## irarsite (IrAsS) [P2₁3]
HSE06 with spin-orbit coupling where it matters, averaged at 300 K, over all directions results
average effective mass of holes with the HSE06 hybrid functional: 0.485 m₀